Calculated properties

Zr5Sn (Cmmm) was studied in r2SCAN, where its volume of the unit cell (12 atoms) equals 272.8 Å³.

Within r²SCAN+U, Rb3UF7 (Cm) is found to have a conventional cell volume of 475.2 Å³ and a number of atoms in the cell of 22.

TlAmS2 (R-3m, No. 166) was studied in r²SCAN+rVV10, where its volume of the unit cell (hexagonal axes) equals 319.8 Å³ and its number of formula units Z equals 3.

BiInO2Te (I4mm) was studied in PBE, where its unit cell volume equals 197.5 Å³ and its number of atoms in the cell equals 10.

V2Ir3 (I4/mmm, No. 139) was studied in PBEsol, where its unit-cell volume (10 atoms) equals 139.0 Å³.

HfZr3O8 (Pmm2, No. 25) was studied in r2SCAN, where its cell volume equals 252.5 Å³, its number of formula units Z equals 1 and its volume per atom equals 21.04 Å³.

Within PBE, Zr5Fe2B2C5 (Cmmm, No. 65) is found to have a cell volume of 337.1 Å³, a number of formula units Z of 2 and a volume per atom of 12.04 Å³.

Gd2O2Se (P-3m1, No. 164) was studied in CHGNet 0.3.0 (machine-learned potential), where its cell volume V equals 92.40 Å³ and its number of atoms in the cell equals 5.

Gd3RhZn2 (P4/mmm, No. 123) was studied in HSE06, where its cell volume V equals 136.0 Å³ and its number of formula units Z equals 1.

Within HSE06+D3, In2TeSe (P-6m2, No. 187) is found to have a unit cell volume of 265.0 Å³ and a number of formula units Z of 2.

Heusler Co2FeIn was studied in r2SCAN, where its unit-cell volume equals 209.8 Å³, its number of formula units Z equals 4 and its volume per atom equals 13.11 Å³.

Ni3CrO4(SO4)2 (P-1, No. 2) was studied in r²SCAN+rVV10, where its conventional cell volume equals 384.5 Å³ and its number of formula units Z equals 2.

Within HSE12s, Sr2TiRuO6 (P4/mmm, No. 123) (remark: doubtful: a missing or small moment may come from starting with too little spin, or none) is found to have a conventional cell volume of 116.8 Å³ and a number of atoms in the cell of 10.

Within r²SCAN+rVV10, Li2PtO3 (C2/m, No. 12) is found to have a unit cell volume (Z = 4) of 219.6 Å³.

Within rVV10, cubic Laves phase LaAl2 (Fd-3m) is found to have a unit cell volume of 541.9 Å³, a number of atoms in the cell of 24 and a volume per atom of 22.58 Å³.

Within r2SCAN, Mn2Cu4InSn (P4/mmm, No. 123) is found to have a cell volume V (8 atoms) of 118.2 Å³.

Within PBEsol, RbKNaP (P63mc, No. 186) is found to have a conventional cell volume (8 atoms) of 251.5 Å³ and a volume per atom of 31.44 Å³.

Within r2SCAN, Li4GeSi (R3m) is found to have a cell volume V (hexagonal axes) of 306.4 Å³ and a number of formula units Z of 3.

Within HSE06+D3, PbH4 (C2/c, No. 15) is found to have a cell volume V (20 atoms) of 339.0 Å³.

Within r2SCAN, HfTi5C4 (C2/m, No. 12) is found to have a volume of the unit cell of 253.6 Å³, a number of formula units Z of 2 and a volume per atom of 12.68 Å³.

Within PBEsol, NbAg3 (Fm-3m, No. 225) is found to have a unit cell volume of 268.4 Å³ and a number of formula units Z of 4.

Fr2RbLuF6 (Fm-3m, No. 225) was studied in r2SCAN, where its unit cell volume equals 893.6 Å³ and its number of atoms in the cell equals 40.

Within rev-vdW-DF2, VTiNbS6 (Cm, No. 8) is found to have a volume of the conventional unit cell of 330.5 Å³ and a number of atoms in the cell of 18.

Ba2Fe2OSe2F2 (I4/mmm, No. 139) was studied in r2SCAN, where its volume of the conventional unit cell (Z = 2) equals 343.8 Å³.

YIn2GaN4 (Cm, No. 8) was studied in r²SCAN+D3(BJ), where its unit cell volume (16 atoms) equals 239.7 Å³.

Within SOGGA, ReO3-type TiF3 is found to have a cell volume of 59.34 Å³, a number of formula units Z of 1 and a volume per atom of 14.83 Å³.

Within r²SCAN+rVV10, HfZr3Zn2In2 (I4mm) is found to have a volume of the unit cell (16 atoms) of 315.5 Å³.

hP12-WB2 (P63/mmc) was studied in MACE-MPA-0 (machine-learned potential), where its unit cell volume (12 atoms) equals 111.7 Å³.

Within r²SCAN+rVV10, CaNi2Sb2O4Se2 (I4/mmm, No. 139) is found to have a cell volume of 357.2 Å³ and a number of atoms in the cell of 22.

Cs2Ba4CuZn4Ge4Si25 (I-4, No. 82) was studied in r2SCAN, where its unit cell volume equals 1734 Å³ and its number of atoms in the cell equals 80.

Within r2SCAN, Rb4CoS4 (P-421c, No. 114) is found to have a cell volume V of 586.3 Å³ and a number of atoms in the cell of 18.

Within r2SCAN, tetragonal SrC2 (I4/mmm) is found to have a unit-cell volume (6 atoms) of 114.6 Å³ and a volume per atom of 19.11 Å³.